DFT results

## orthorhombic PbO (lead(II) oxide) (Pnma), (100) plane strained biaxially by -3%, remaining dimensions unchanged
r2SCAN+rVV10 results
remark: doubtful
distance from Pb to its farthest first-shell neighbor: 2.435 Å

## orthorhombic barium lead fluoride (BaPb2F6) (Immm), at p = 7.5 GPa
r2SCAN meta-GGA results
distance from Pb to its farthest first-shell neighbor: 2.512 Å
relative volume change: -8.231 %